Computed values

rVV10 predicts that C$_{32}$H$_{26}$N$_{2}$O$_{4}$ (P$\bar{1}$) has a volume of the unit cell (64 atoms) of 552.8 Å³. r²SCAN predicts that UCrB4 (Pbam) has a unit cell volume of 235.4 Å³ and a number of atoms in the cell of 24.